| compound | symmetry | case | method | remark | result |
|---|---|---|---|---|---|
| Ba3SrGe2 | Ibam | holes | HSE06 + spin-orbit coupling | - | peak thermoelectric power factor per relaxation time at 300 K 6.3 ×10¹⁰ W/(m K² s); peak thermoelectric power factor per relaxation time at 600 K 17 ×10¹⁰ W/(m K² s); peak thermoelectric power factor per relaxation time at 900 K 26 ×10¹⁰ W/(m K² s) |
| Sr₂CdUO₆ (strontium cadmium uranium oxide) | P2₁/c, No. 14 | mobile holes (h⁺) | HSE06 + spin-orbit coupling | - | peak thermoelectric power factor per relaxation time at 300 K 19 ×10¹⁰ W/(m K² s); peak thermoelectric power factor per relaxation time at 600 K 35 ×10¹⁰ W/(m K² s); peak thermoelectric power factor per relaxation time at 900 K 40 ×10¹⁰ W/(m K² s) |
| Au3ScO6 | P-1 | holes | r²SCAN + spin-orbit coupling | The undoped crystal's own electrons and holes change the coefficient by 10 μV/K or more up to 10¹⁸ per cm³ at 900 K, and the second set's often at heavier doping and lower temperature too. Those values hang on the gap, and on giving electrons and holes the same relaxation time. r2SCAN usually makes a gap too narrow. HSE06 gives these bands a gap of 2.52 eV | peak thermoelectric power factor per relaxation time at 300 K 10 ×10¹⁰ W/(m K² s); peak thermoelectric power factor per relaxation time at 600 K 26 ×10¹⁰ W/(m K² s); peak thermoelectric power factor per relaxation time at 900 K 33 ×10¹⁰ W/(m K² s) |
| pyrite FeS2 | Pa-3 | electrons | r²SCAN + spin-orbit coupling | The undoped crystal's own electrons and holes change the coefficient by 10 μV/K or more up to 10¹⁸ per cm³ at 900 K, and the second set's often at heavier doping and lower temperature too. Those values hang on the gap, and on giving electrons and holes the same relaxation time. r2SCAN usually makes a gap too narrow | peak thermoelectric power factor per relaxation time at 300 K 2.6 ×10¹⁰ W/(m K² s); peak thermoelectric power factor per relaxation time at 600 K 7.0 ×10¹⁰ W/(m K² s); peak thermoelectric power factor per relaxation time at 900 K 12 ×10¹⁰ W/(m K² s) |
| α-beryllium dihydride | Ibam, No. 72 | mobile holes (h⁺) | r²SCAN + spin-orbit coupling | - | peak thermoelectric power factor per relaxation time at 300 K 24 ×10¹⁰ W/(m K² s); peak thermoelectric power factor per relaxation time at 600 K 51 ×10¹⁰ W/(m K² s); peak thermoelectric power factor per relaxation time at 900 K 71 ×10¹⁰ W/(m K² s) |
| BaCaSi (barium calcium silicide) | P4/nmm, No. 129 | mobile holes (h⁺) | r²SCAN + spin-orbit coupling | The undoped crystal's own electrons and holes change the coefficient by 10 μV/K or more up to 10¹⁸ per cm³ at 300 K, up to 10²⁰ at 600 K and up to 10²⁰ at 900 K, and the second set's often at heavier doping and lower temperature too. Those values, of which some even have their sign reversed, hang on the gap, and on giving electrons and holes the same relaxation time. r2SCAN usually makes a gap too narrow. HSE06 gives these bands a gap of 0.44 eV | peak thermoelectric power factor per relaxation time at 300 K 8.6 ×10¹⁰ W/(m K² s); peak thermoelectric power factor per relaxation time at 600 K 25 ×10¹⁰ W/(m K² s); peak thermoelectric power factor per relaxation time at 900 K 44 ×10¹⁰ W/(m K² s) |
| GeNb₂O₆ | C2/c, No. 15 | mobile holes (h⁺) | r²SCAN + spin-orbit coupling | - | peak thermoelectric power factor per relaxation time at 300 K 10 ×10¹⁰ W/(m K² s); peak thermoelectric power factor per relaxation time at 600 K 16 ×10¹⁰ W/(m K² s); peak thermoelectric power factor per relaxation time at 900 K 18 ×10¹⁰ W/(m K² s) |
| Hg₂AgBSe₄ | I4̄, No. 82 | electron carriers | r²SCAN + spin-orbit coupling | The undoped crystal's own electrons and holes change the coefficient by 10 μV/K or more up to 10¹⁸ per cm³ at 600 K and up to 10¹⁹ at 900 K, and the second set's often at heavier doping and lower temperature too. Those values hang on the gap, and on giving electrons and holes the same relaxation time. r2SCAN usually makes a gap too narrow. HSE06 gives these bands a gap of 0.59 eV | (PF/τ)_max (600 K, abs(S) ≥ 100 μV/K) 2.0 ×10¹⁰ W/(m K² s) |
| zinc tantalate (ZnTa₂O₆) | Pbcn, No. 60 | electron carriers | r²SCAN + spin-orbit coupling | - | peak thermoelectric power factor per relaxation time at 300 K 7.3 ×10¹⁰ W/(m K² s); peak thermoelectric power factor per relaxation time at 600 K 16 ×10¹⁰ W/(m K² s); peak thermoelectric power factor per relaxation time at 900 K 23 ×10¹⁰ W/(m K² s) |
| GaNbO4 | Pnc2 | electrons | r²SCAN + spin-orbit coupling | - | peak thermoelectric power factor per relaxation time at 300 K 25 ×10¹⁰ W/(m K² s); peak thermoelectric power factor per relaxation time at 600 K 30 ×10¹⁰ W/(m K² s); peak thermoelectric power factor per relaxation time at 900 K 28 ×10¹⁰ W/(m K² s) |
| Sr₂Pt₃O₈ (strontium platinum oxide) | C2/m, No. 12 | mobile holes (h⁺) | HSE06 + spin-orbit coupling | - | peak thermoelectric power factor per relaxation time at 300 K 8.3 ×10¹⁰ W/(m K² s); peak thermoelectric power factor per relaxation time at 600 K 12 ×10¹⁰ W/(m K² s); peak thermoelectric power factor per relaxation time at 900 K 13 ×10¹⁰ W/(m K² s) |
| sodium cuprate(III) (NaCuO₂) | C2/m, No. 12 | electron carriers | HSE06 + spin-orbit coupling | - | peak thermoelectric power factor per relaxation time at 300 K 14 ×10¹⁰ W/(m K² s); peak thermoelectric power factor per relaxation time at 600 K 44 ×10¹⁰ W/(m K² s); peak thermoelectric power factor per relaxation time at 900 K 74 ×10¹⁰ W/(m K² s) |
| ordered Cd₀.₅Zn₀.₅SnSb₂ | I4̄, No. 82 | electron carriers | r²SCAN + spin-orbit coupling | The undoped crystal's own electrons and holes change the coefficient by 10 μV/K or more up to 10¹⁸ per cm³ at 300 K, up to 10¹⁹ at 600 K and up to 10¹⁹ at 900 K, and the second set's often at heavier doping and lower temperature too. Those values hang on the gap, and on giving electrons and holes the same relaxation time. r2SCAN usually makes a gap too narrow | (PF/τ)_max (300 K, abs(S) ≥ 100 μV/K) 4.1 ×10¹⁰ W/(m K² s); (PF/τ)_max (600 K, abs(S) ≥ 100 μV/K) 25 ×10¹⁰ W/(m K² s) |
| Si₂CN₄ | Aea2, No. 41 | mobile holes (h⁺) | r²SCAN + spin-orbit coupling | - | peak thermoelectric power factor per relaxation time at 300 K 16 ×10¹⁰ W/(m K² s); peak thermoelectric power factor per relaxation time at 600 K 27 ×10¹⁰ W/(m K² s); peak thermoelectric power factor per relaxation time at 900 K 31 ×10¹⁰ W/(m K² s) |
| Sr₄AsNTe | Cmcm, No. 63 | mobile holes (h⁺) | r²SCAN + spin-orbit coupling | The undoped crystal's own electrons and holes change the coefficient by 10 μV/K or more up to 10¹⁹ per cm³ at 900 K, and the second set's often at heavier doping and lower temperature too. Those values hang on the gap, and on giving electrons and holes the same relaxation time. r2SCAN usually makes a gap too narrow. HSE06 gives these bands a gap of 1.13 eV | peak thermoelectric power factor per relaxation time at 300 K 8.7 ×10¹⁰ W/(m K² s); peak thermoelectric power factor per relaxation time at 600 K 24 ×10¹⁰ W/(m K² s); peak thermoelectric power factor per relaxation time at 900 K 40 ×10¹⁰ W/(m K² s) |
| natroxalate (sodium ethanedioate) | - | mobile holes (h⁺) | HSE06 + spin-orbit coupling | - | peak thermoelectric power factor per relaxation time at 300 K 25 ×10¹⁰ W/(m K² s) |
| CuYCaSeS₂ | Cmcm, No. 63 | mobile holes (h⁺) | r²SCAN + spin-orbit coupling | - | peak thermoelectric power factor per relaxation time at 300 K 13 ×10¹⁰ W/(m K² s); peak thermoelectric power factor per relaxation time at 600 K 28 ×10¹⁰ W/(m K² s); peak thermoelectric power factor per relaxation time at 900 K 37 ×10¹⁰ W/(m K² s) |
| M-Nb2O5 | I4/mmm | holes | r²SCAN + spin-orbit coupling | The holes are so heavy that they may hop rather than move in bands, which the calculation assumes | peak thermoelectric power factor per relaxation time at 300 K 6.4 ×10¹⁰ W/(m K² s); peak thermoelectric power factor per relaxation time at 600 K 11 ×10¹⁰ W/(m K² s); peak thermoelectric power factor per relaxation time at 900 K 14 ×10¹⁰ W/(m K² s) |
| AgInHfS4 | Imma | holes | HSE06 + spin-orbit coupling | - | peak thermoelectric power factor per relaxation time at 300 K 23 ×10¹⁰ W/(m K² s); peak thermoelectric power factor per relaxation time at 600 K 46 ×10¹⁰ W/(m K² s); peak thermoelectric power factor per relaxation time at 900 K 60 ×10¹⁰ W/(m K² s) |
| NbAgTeO₆ | P3̄1c, No. 163 | electron carriers | HSE06 + spin-orbit coupling | - | peak thermoelectric power factor per relaxation time at 300 K 8.3 ×10¹⁰ W/(m K² s); peak thermoelectric power factor per relaxation time at 600 K 19 ×10¹⁰ W/(m K² s); peak thermoelectric power factor per relaxation time at 900 K 28 ×10¹⁰ W/(m K² s) |
| Nb₃TeI₇ | P3m1, No. 156 | mobile holes (h⁺) | HSE06 + spin-orbit coupling | - | (PF/τ)_max (300 K, abs(S) ≥ 100 μV/K) 6.2 ×10¹⁰ W/(m K² s) |
| NbAu₃Te₂Se₂ | Cmm2, No. 35 | mobile holes (h⁺) | r²SCAN + spin-orbit coupling | The undoped crystal's own electrons and holes change the coefficient by 10 μV/K or more up to 10¹⁸ per cm³ at 900 K, and the second set's often at heavier doping and lower temperature too. Those values hang on the gap, and on giving electrons and holes the same relaxation time. r2SCAN usually makes a gap too narrow. HSE06 gives these bands a gap of 1.46 eV | (PF/τ)_max (300 K, abs(S) ≥ 100 μV/K) 2.4 ×10¹⁰ W/(m K² s); (PF/τ)_max (600 K, abs(S) ≥ 100 μV/K) 25 ×10¹⁰ W/(m K² s) |
| Al₂CaSb₂O₇ | R32, No. 155 | mobile holes (h⁺) | HSE06 + spin-orbit coupling | - | peak thermoelectric power factor per relaxation time at 300 K 5.7 ×10¹⁰ W/(m K² s); peak thermoelectric power factor per relaxation time at 600 K 13 ×10¹⁰ W/(m K² s); peak thermoelectric power factor per relaxation time at 900 K 19 ×10¹⁰ W/(m K² s) |
| KLiO (potassium lithium oxide) | Cmce, No. 64 | mobile holes (h⁺) | r²SCAN + spin-orbit coupling | - | peak thermoelectric power factor per relaxation time at 300 K 33 ×10¹⁰ W/(m K² s); peak thermoelectric power factor per relaxation time at 600 K 47 ×10¹⁰ W/(m K² s); peak thermoelectric power factor per relaxation time at 900 K 48 ×10¹⁰ W/(m K² s) |